Simulation summary

| compound | symmetry | system | theory | D(E) averaged from about 0.2 eV below to about 0.2 eV above E_F [states/eV per atom] |
|---|---|---|---|---|
| ordered Sn0.25Si0.25Ge0.5 | P3m1 | at 1.5 GPa | r2SCAN meta-GGA | 0.052 |